First-principles data

Ni2CoS4 [Imma]; r²SCAN; reflectance (450 nm): 49 %; reflectance (550 nm): 52 %; reflectance (633 nm): 52 %; reflectance (650 nm): 51 %
Nb2Mo2S3Se5 [Cm], sheet, 2 layers; rVV10; density of states within about 0.2 eV of the Fermi level: 0.415 states/eV per atom
silver metagermanate (Ag2GeO3) [P212121]; derived from AMSET without the carriers' screening of phonons (r2SCAN's bands fitted to HSE06's, with spin-orbit coupling), and from the phonons' Boltzmann equation (r2SCAN); peak figure of merit with holes at 600 K for the lattice scaled from 300 K: 0.083
Ge4Ir2La3 [C2/m]; r²SCAN; mean interband ε2 from 800 to 2500 nm: 30
BaCaLi2P2 [P-3m1]; MS1; volume: 22 Å³ per atom
Gd2GeO5 [P21/c]; r²SCAN; mean phonon frequency (Gd): 135 cm-1; mean phonon frequency (Ge): 303 cm-1; mean phonon frequency (O): 427 cm-1
CoNi2Pt [I4/mmm]; r²SCAN; calculated band gap: 0.0 eV
Pd5Ta [Cmmm]; r²SCAN; colour CIELAB (L*): 82; colour CIELAB (a*): 4; colour CIELAB (b*): -2; colour CIELAB (C*): 4